Q: What does PBEsol give for VTl3SeS3 (space group R3m)?
A: The speed of sound (longitudinal, polycrystalline) is 2.465 km s⁻¹, the aggregate shear-wave velocity V_S is 1.173 km s⁻¹ and the Debye temperature derived from elastic moduli is 132.1 K.

Q: What does PBEsol give for Fe2ZnSe4 (space group C2/m)?
A: The speed of sound (longitudinal, polycrystalline) is 3.987 km s⁻¹, the aggregate shear-wave velocity V_S is 1.797 km s⁻¹ and the Debye temperature derived from elastic moduli is 234.1 K.

Task: estimate the PBEsol result for CsYIn2I4Br2 (space group P1).
Answer: speed of sound (longitudinal, polycrystalline) 1.769 km s⁻¹, aggregate shear-wave velocity V_S 0.643 km s⁻¹ and Debye temperature derived from elastic moduli 61.40 K